## K4BeP2 [R-3m, #166], conduction electrons
r2SCAN+SOC results
Seebeck coefficient at 600 K and a carrier concentration of 1e+18 cm⁻³: -442 μV/K
Seebeck coefficient at 600 K and a carrier concentration of 1e+19 cm⁻³: -249 μV/K
Seebeck coefficient at 600 K and a carrier concentration of 1e+20 cm⁻³: -91 μV/K

## Ca2TiRh4As3 [P-4m2, #115]
r²SCAN results
EFG Vzz (Ca): -0.67 ×10²¹ V/m²
η of the EFG at Ca: 0.39
magnitude of the Ca quadrupole coupling constant: 0.664 MHz
highest Ca NQR frequency: 0.140 MHz
EFG Vzz (Ti): 0.71 ×10²¹ V/m²
η of the EFG at Ti: 0.00

## FeBr2F2 [Cmmm]
r2SCAN+U+rVV10 results
EFG Vzz (Fe): -2.91 ×10²¹ V/m²
η of the EFG at Fe: 0.06
EFG Vzz (Br): 45.1 ×10²¹ V/m²
η of the EFG at Br: 0.89
magnitude of the Br quadrupole coupling constant: 337 MHz
highest Br NQR frequency: 190 MHz

## Nb3TiSi2Sn2 [P3m1, #156]
optB88-vdW results
density of states within about 0.4 eV of the Fermi energy: 0.534 states/eV per atom

## ordered Rb0.5K0.5PbF3 [Amm2, #38]
r2SCAN+SOC results
valence-band spin splitting: 18 meV
coefficient α of the SOC-induced valence-band spin splitting: 0.33 eV Å
SOC-induced conduction-band spin splitting: 210 meV
spin-splitting coefficient αCB: 1.2 eV Å

## TiC [P-6m2, #187]
PET-OMat-S (machine-learned potential) results
minimum optical phonon frequency ω_min at the Γ point (imaginary modes negative): -120.7 1/cm

## Y3Ru2Tl [P4/mmm]
r²SCAN results
density of states at the Fermi level with spin-orbit coupling: 0.51 per eV per atom

## CsAlSe3 [Cc, #9]
AM05 results
minimum optical phonon frequency ω_min at the Γ point (imaginary modes negative): 18.48 1/cm

## BaMgPdCd [R3m]
DFT-LDA results
minimum optical phonon frequency ω_min at the Γ point (imaginary modes negative): 70.82 1/cm

## rhombohedral gallium fluoride (01-12) with a rhombohedral rhodium trifluoride (01-12) overlayer
r2SCAN+rVV10 with HSE06 band edges results
valence-band edge of the film above that of the substrate: 3.15 eV
conduction-band edge of the film above that of the substrate: -1.41 eV

## BaZnSnS4 [Fdd2, #43], zinc vacancy, 16b (0.07, 0.13, 0.21)
HSE results
E(0/2-) - E_VBM: 1.54 eV
E_CBM - E(0/2-): 1.88 eV

## RaAg6Se4 [I4/mmm, #139]
r²SCAN results
nearest-neighbour Ag–Se distance: 2.76 Å
nearest-neighbour Ra–Se distance: 3.54 Å